DFT results

[HSE06] MgO [Ibam, no. 72], point defect F_O (site 1 of 3), 1 of 24 replaced: calculated largest energy gap near the Fermi level = 4.367 eV, calculated energy gap between occupied and unoccupied states = 0.000 eV [lab value: undoped MgO (rock-salt, Fm-3m): band gap 7.8 eV (approximate)]
[r2SCAN] Sc3InGaN5 [Imm2], Cd substituting for In, 1 in 5: calculated largest energy gap near the Fermi level = 1.444 eV, calculated energy gap between occupied and unoccupied states = 0.000 eV
[BEEF-vdW] ferroelectric LiO3Ta [R3c, no. 161], point defect Bi_Li, with 25% bismuth: calculated largest energy gap near the Fermi level = 2.853 eV, calculated energy gap between occupied and unoccupied states = 0.000 eV [lab value: undoped LiO3Ta (R3c): band gap 4.7 eV]
[DD-PBE0] AlGa5N6 [C222, no. 21], point defect Va_Ga^0 (site 1 of 3), calculated in a cell of 24 atoms (remark: doubtful: the cell, or its vacuum, may be too small for this result): calculated largest energy gap near the Fermi level = 1.545 eV, calculated energy gap between occupied and unoccupied states = 1.545 eV, total spin magnetic moment of the cell = 1 Bohr magnetons, largest atomic spin magnetic moment = 0.416 Bohr magnetons